Formula  Symmetry  System  Functional  Remark  Result
Ga<sub>6</sub>Te<sub>2</sub>SSe<sub>3</sub>  -  sheet  r2SCAN  doubtful  electron affinity (EA) 3.45 eV
thallium(III) oxide fluoride (TlOF)  Pbcm  -  HSE06  -  theoretical direct band gap 0.64 eV